First-principles data

* K4Co(PO4)2 (C2/m): r²SCAN+U occupation n_2p per O atom 5.1, band center ε_2p − E_VBM of occupied O states -2.93 eV
* BaPdZn11 (C2/m, #12): DFT (r2SCAN) average Bader charge of Ba 1.13 e, average Bader charge of Pd -0.75 e, average Bader charge of Zn -0.03 e
* 4H-SiC with an amorphous titanium dioxide overlayer: dielectric-dependent PBE0 (remark: a learned potential made the glass) computed Eg of the dielectric 4.66 eV
* matlockite-type BrFPb: r²SCAN+rVV10 computed minimum direct band gap 2.922 eV